tetragonal MgNi$_4$Be$_3$ (P4/mmm, tetragonal)
functional: r2SCAN
calculated electronic band gap: 0.00 eV

CsNaPtP2 (Cmcm)
functional: r2SCAN+rVV10
calculated electronic band gap: 0.56 eV

tetragonal AlBAs$_2$ (P-4m2, tetragonal), +1% uniaxial strain along [100]
functional: TPSS
calculated electronic band gap: 0.63 eV

W3SeS5, sheet
functional: HSE06
calculated electronic band gap: 2.43 eV